[r²SCAN] Co2ZrGe in P63/mmc: largest site-resolved magnetic moment = 1.31 μB, saturation magnetization = 0.00 T, absolute DOS spin polarization at E_F = 0.0 %, ferromagnetic stabilization energy relative to the lowest competing magnetic order = -57 meV per magnetic atom
[HSE] VReO6 in I4: calculated E_g (direct) = 1.76 eV
[r²SCAN] double perovskite Ba2YTaO6 in Fm-3m: theoretical density = 7.03 g/cc, decomposition energy (negative if stable) = -84 meV/atom, cohesive energy = 6.80 eV per atom
[r²SCAN] double perovskite Sr2FeReO6 in I4/m: enthalpy of formation = -2.43 eV per atom
[GGA-PBE] YAl3O6 in C2/m, +0.75% biaxial strain in the (001) plane: strain energy = 1.167 meV/atom, average in-plane stress (tensile positive) = 2.383 GPa
[r²SCAN] LuF2 in Fm-3m: enthalpy of formation = -3.38 eV per atom
[PET-OMat] Th3GeC in Cmcm: MLIP-predicted thermal pressure coefficient αK_T at 300 K = 2.07 MPa/K
[GGA-PBEsol] Li3Ba4Ge3As2 in Pmm2: theoretical density = 4.88 g/cc, electronic DOS g(E_F) = 0.29 per eV per atom
[GGA-PBE] C2Si in P3m1: ε_s = 9.2
[r2SCAN+rVV10] Cs4PdAu2H12 in P4/mmm: enthalpy of formation = -0.27 eV per atom
[GFN1-xTB (tight binding)] Ge2Si in I41/amd, biaxial ε_∥ = +2%, (001) plane: mean atomic volume = 24.0 Å3/atom
[r²SCAN] Hf2InS in P-6m2: electron-phonon resistivity at 300 K = 35.0 micro-ohm cm
[r2SCAN+rVV10] Ag2TiBr6 in R-3: mean atomic volume = 26.7 Å3/atom
[r²SCAN] AgNbF7 in P1: calculated E_g (direct) = 1.29 eV
[r²SCAN] Ca2TiSiO6 in Fm-3m: enthalpy of formation = -3.28 eV per atom
[GGA-PBE] IrCuAl2 in Cmme, (110) surface, 10.8 Å thick film: electronic density of states near the Fermi level (within about 0.2 eV) = 0.316 states/eV per atom